Calculated properties

Calculations on rhombohedral Li3TeS3Br (R3m) with r2SCAN yield a conventional cell volume (hexagonal axes) of 571.9 Å³ and a number of atoms in the cell of 24.